CaZn<sub>2</sub> [No. 191] by MACE-MPA-0 (machine-learned potential) -> unit cell volume 66.20 Å³, number of formula units Z 1, volume per atom 22.07 Å³
B<sub>2</sub>NAs [No. 160] by DFT (LDA) -> unit cell volume (hexagonal axes, Z = 6) 225.3 Å³